DFT results

Gd2RuMnO6 (Fm-3m, cubic) | PBE+U (remark: another spin order may be lower) | total magnetic moment per formula unit: 18.66 μB
GdTeI6 (P1, triclinic) | r2SCAN meta-GGA | net magnetic moment: 0.00 μB/formula unit
V4C3H2 (R-3m, rhombohedral) | r2SCAN meta-GGA | magnetic moment: 0.00 μB/formula unit
CoNi2Cu (C2/m) | DFT (PBE) (remark: another spin order may be lower) | net magnetic moment: 2.76 μB per formula unit
Ti2VCrSi8 (P3221) | r2SCAN meta-GGA | total spin moment per formula unit: 0.47 μB
alpha-PbO2-type MgF2 | r2SCAN meta-GGA | total spin moment: 0.00 μB per formula unit
VO2 (Pa-3, cubic) | DFT-LDA | net magnetic moment: 1.00 μB/formula unit
RbV2S2O (P4/mmm, tetragonal) | r2SCAN+D3(BJ)-ATM | net magnetic moment: 0.00 μB per formula unit
CuHgInTe3 (C2221) | HSE06 hybrid DFT | net moment per formula unit: 0.00 μB
Li2TiCl6 (C2/m, monoclinic) | r2SCAN+rVV10 | magnetic moment: 0.00 μB per formula unit
Mn2NiBe (P4mm, tetragonal) | r2SCAN+rVV10 | total spin moment: 0.01 μB/formula unit
L10 NiPt (P4/mmm, tetragonal) | DFT (PBEsol) | magnetic moment: 1.08 μB/formula unit
Mg5Au2Cd4 (Pbam, orthorhombic) | r2SCAN meta-GGA | total magnetic moment: 0.00 μB/formula unit
ScCoAl2 (Fm-3m, cubic) | r2SCAN meta-GGA | total magnetic moment per formula unit: 0.00 μB
Ba2MnTeO6 (I4/mmm) | PBE+U | net moment: 0.00 μB/formula unit
Fe2IrPt3Ni2 (Pmmm, orthorhombic) | DFT (PBE) (remark: another spin order may be lower) | total spin moment: 9.44 μB per formula unit
Y2TiNi4Ge3 (P-4m2) | r2SCAN meta-GGA | total magnetic moment per formula unit: 1.79 μB
Hg2Si3S8 (P-4, tetragonal) | r2SCAN+rVV10 | total magnetic moment: 0.00 μB/formula unit
Ti2Cu3Ga (P4/mmm, tetragonal) | DFT-LDA | total magnetic moment: 0.00 μB per formula unit
PdNi4Cu4 (I4/mmm, tetragonal) | r2SCAN+rVV10 (remark: other calculations of this phase find no net moment) | net magnetic moment: 2.15 μB per formula unit
PtBr4 (Fdd2, orthorhombic) | r2SCAN+rVV10 | magnetic moment per formula unit: 0.00 μB
Nd2ZnO4 (I-4m2, tetragonal) | r2SCAN meta-GGA (remark: 4f moments left out) | net magnetic moment: 0.00 μB per formula unit
CoPdCu2N (P4/mmm, tetragonal) | HSEsol (remark: another spin order may be lower) | total magnetic moment: 2.00 μB/formula unit
UCo2Ge2 (I4/mmm, tetragonal) | r2SCAN meta-GGA | total spin moment per formula unit: 0.29 μB
CsCo2F7 (P2/c) | r2SCAN+U | total magnetic moment: 0.00 μB/formula unit
Ba4AuAsO (Cmcm, orthorhombic) | r2SCAN+rVV10 | total spin moment: 0.00 μB/formula unit
Cu12PdO4(PO4)3 (Cm, monoclinic) | r2SCAN meta-GGA (remark: the magnetic order is undecided) | net magnetic moment: 2.47 μB/formula unit
Ca18HfOsMo4O36 (P-3) | r2SCAN meta-GGA | total spin moment: 0.00 μB per formula unit
CrPb2 (P6_222, hexagonal) | AM05 (remark: not the ground state) | total magnetization per formula unit: 4.21 μB
RuSi8As8S7 (P1) | r2SCAN+rVV10 | total magnetic moment: 0.00 μB/formula unit
Cs5GdO4 (I-4, tetragonal) | r2SCAN meta-GGA (remark: the magnetic order is undecided) | total magnetic moment: 7.0 μB/formula unit
CuMnF6 (P-1, triclinic) | r2SCAN+U | total spin moment: 0.00 μB per formula unit